Q: What does r²SCAN with HSE06 band edges give for a Nb vacancy in Bi$_7$Nb$_3$O$_{18}$ in #1 (site 1a at 0.43 0.96 0.41) (remark: further charges may be stable)?
A: The E$_{ZPL}$ (electron capture, initial charge -1) is 1.99 eV, the reorganization energy for electron capture by the q = -1 defect is 1.38 eV, the average phonon energy for electron capture in charge state -1 is 73 meV and the classical NMP barrier (e⁻ capture, initial charge state -1) is 0.07 eV.

Q: What does r²SCAN with HSE06 band edges give for an O vacancy in Hf$_3$TiO$_8$ in #121 (site 8i at 0.21 0.21 0.16)?
A: The E$_{ZPL}$ (hole capture, initial charge 0) is 4.09 eV, the Franck–Condon relaxation energy on hole trapping by the 0 charge state is 1.04 eV, the average phonon energy ⟨ħω⟩ for hole trapping at a defect of charge 0 is 47 meV, the lower bound on the HR factor for hole capture at charge 0 is 22.2, the classical activation barrier to radiationless hole capture at a centre of charge 0 is 2.22 eV and the vertical emission energy for radiative hole capture by the 0 state is 3.05 eV.

Task: estimate the r²SCAN+rVV10 with HSE06 band edges result for a S-on-As substitution in Ca$_4$As$_3$ in #55 (site 8i at 0.16 0.18 0.23) (remark: further charges may be stable).
Answer: E$_{ZPL}$ (hole capture, initial charge 0) 0.85 eV, Franck–Condon relaxation energy on hole trapping by the 0 charge state 0.54 eV, average phonon energy ⟨ħω⟩ for hole trapping at a defect of charge 0 22 meV, lower bound on the HR factor for hole capture at charge 0 24.2 and classical activation barrier to radiationless hole capture at a centre of charge 0 0.05 eV

Q: What does r²SCAN+rVV10 with HSE06 band edges give for a H vacancy in C$_6$H$_3$Cl$_2$OTl in #14 (site 4e at 0.14 0.68 0.57)?
A: The E$_{ZPL}$ (electron capture, initial charge 0) is 2.27 eV, the reorganization energy for electron capture by the q = 0 defect is 0.85 eV, the average phonon energy for electron capture in charge state 0 is 82 meV, the E$_{em}$ (radiative e⁻ capture, initial charge 0) is 1.42 eV and the 300 K emission peak width (FWHM) for capture of a CBM electron by the 0 charge state is 0.65 eV.

Q: What does r²SCAN with HSE06 band edges give for a K-on-Er antisite defect in K$_4$Er$_3$ScO$_8$ in #166 (remark: further charges may be stable)?
A: The E$_{ZPL}$ (electron capture, initial charge -1) is 3.78 eV, the reorganization energy for electron capture by the q = -1 defect is 1.16 eV, the average phonon energy for electron capture in charge state -1 is 44 meV, the lower limit on the Huang–Rhys factor for electron capture by a center of charge -1 is 26.5, the classical NMP barrier (e⁻ capture, initial charge state -1) is 1.48 eV and the E$_{em}$ (radiative e⁻ capture, initial charge -1) is 2.62 eV.

Task: estimate the r²SCAN with HSE06 band edges result for Ba vacancy in Ba2MgSi2O7 in C2/c (remark: further charges may be stable).
Answer: E$_{ZPL}$ (electron capture, initial charge -1) 4.03 eV, reorganization energy for electron capture by the q = -1 defect 1.33 eV, average phonon energy for electron capture in charge state -1 69 meV, lower limit on the Huang–Rhys factor for electron capture by a center of charge -1 19.3, classical NMP barrier (e⁻ capture, initial charge state -1) 1.38 eV and E$_{em}$ (radiative e⁻ capture, initial charge -1) 2.71 eV

Task: estimate the r²SCAN with HSE06 band edges result for a Li-on-Be substitution in Na$_2$BeB$_2$O$_5$ in #15 (remark: further charges may be stable).
Answer: E$_{ZPL}$ (electron capture, initial charge 0) 4.13 eV, reorganization energy for electron capture by the q = 0 defect 1.48 eV, average phonon energy for electron capture in charge state 0 97 meV, lower limit on the Huang–Rhys factor for electron capture by a center of charge 0 15.3, classical NMP barrier (e⁻ capture, initial charge state 0) 1.18 eV and E$_{em}$ (radiative e⁻ capture, initial charge 0) 2.65 eV

Task: estimate the r²SCAN+rVV10 with HSE06 band edges result for a Sb-on-Se substitution in RbAgSe$_4$ in #19 (site 4a at 0.14 0.36 0.82).
Answer: E$_{ZPL}$ (hole capture, initial charge -1) 1.12 eV, Franck–Condon relaxation energy on hole trapping by the -1 charge state 0.25 eV, average phonon energy ⟨ħω⟩ for hole trapping at a defect of charge -1 12 meV, lower bound on the HR factor for hole capture at charge -1 19.9, classical activation barrier to radiationless hole capture at a centre of charge -1 0.78 eV and vertical emission energy for radiative hole capture by the -1 state 0.88 eV

Q: What does r²SCAN with HSE06 band edges give for a Li-on-Mg substitution in Mg$_2$ZnS$_3$ in #9 (site 4a at 0 0.08 0)?
A: The E$_{ZPL}$ (electron capture, initial charge 0) is 3.07 eV, the reorganization energy for electron capture by the q = 0 defect is 0.61 eV, the average phonon energy for electron capture in charge state 0 is 33 meV, the lower limit on the Huang–Rhys factor for electron capture by a center of charge 0 is 18.5, the classical NMP barrier (e⁻ capture, initial charge state 0) is 2.49 eV and the E$_{em}$ (radiative e⁻ capture, initial charge 0) is 2.46 eV.

Q: What does r²SCAN+rVV10 with HSE06 band edges give for an Ag-on-Cd substitution in rubidium cadmium chloride in #62?
A: The E$_{ZPL}$ (electron capture, initial charge 0) is 2.99 eV, the reorganization energy for electron capture by the q = 0 defect is 1.03 eV, the average phonon energy for electron capture in charge state 0 is 26 meV, the lower limit on the Huang–Rhys factor for electron capture by a center of charge 0 is 40.2, the classical NMP barrier (e⁻ capture, initial charge state 0) is 0.94 eV and the E$_{em}$ (radiative e⁻ capture, initial charge 0) is 1.97 eV.

Task: estimate the r²SCAN with HSE06 band edges result for a Na-on-Ba substitution in cubic barium fluoride in #225 (remark: further charges may be stable).
Answer: E$_{ZPL}$ (electron capture, initial charge 0) 5.96 eV, reorganization energy for electron capture by the q = 0 defect 2.80 eV, average phonon energy for electron capture in charge state 0 45 meV, lower limit on the Huang–Rhys factor for electron capture by a center of charge 0 61.7, classical NMP barrier (e⁻ capture, initial charge state 0) 0.89 eV and E$_{em}$ (radiative e⁻ capture, initial charge 0) 3.16 eV

Q: What does r²SCAN with HSE06 band edges give for O on P's site in zinc-blende GaP in F-43m?
A: The E$_{ZPL}$ (hole capture, initial charge 0) is 1.20 eV and the vertical emission energy for radiative hole capture by the 0 state is 1.05 eV.

Q: What does r²SCAN+rVV10 with HSE06 band edges give for a Te vacancy in zinc telluride in #186 (site 2b at 1/3 2/3 0.84) (remark: further charges may be stable)?
A: The E$_{ZPL}$ (hole capture, initial charge +1) is 1.27 eV, the Franck–Condon relaxation energy on hole trapping by the +1 charge state is 0.85 eV, the average phonon energy ⟨ħω⟩ for hole trapping at a defect of charge +1 is 12 meV, the lower bound on the HR factor for hole capture at charge +1 is 74.1 and the classical activation barrier to radiationless hole capture at a centre of charge +1 is 0.05 eV.

Task: estimate the DD-RSH-CAM result for H on O's site in rutile TiO2 in P42/mnm (remark: further charges may be stable).
Answer: E$_{ZPL}$ (hole capture, initial charge 0) 3.13 eV, Franck–Condon relaxation energy on hole trapping by the 0 charge state 1.07 eV, average phonon energy ⟨ħω⟩ for hole trapping at a defect of charge 0 91 meV, lower bound on the HR factor for hole capture at charge 0 11.8 and vertical emission energy for radiative hole capture by the 0 state 2.06 eV

Task: estimate the r²SCAN+rVV10 with HSE06 band edges result for a Te-on-Sb antisite defect in ZnAlSbTe in #160.
Answer: E$_{ZPL}$ (hole capture, initial charge -1) 1.46 eV, Franck–Condon relaxation energy on hole trapping by the -1 charge state 0.28 eV, average phonon energy ⟨ħω⟩ for hole trapping at a defect of charge -1 18 meV, lower bound on the HR factor for hole capture at charge -1 15.2, classical activation barrier to radiationless hole capture at a centre of charge -1 1.26 eV and vertical emission energy for radiative hole capture by the -1 state 1.19 eV

Task: estimate the r²SCAN with HSE06 band edges result for Li on Sr's site in Sr6YRh(BO3)6 in R-3 (remark: further charges may be stable).
Answer: E$_{ZPL}$ (electron capture, initial charge 0) 2.98 eV, reorganization energy for electron capture by the q = 0 defect 0.92 eV, average phonon energy for electron capture in charge state 0 96 meV, lower limit on the Huang–Rhys factor for electron capture by a center of charge 0 9.6, classical NMP barrier (e⁻ capture, initial charge state 0) 1.15 eV and E$_{em}$ (radiative e⁻ capture, initial charge 0) 2.06 eV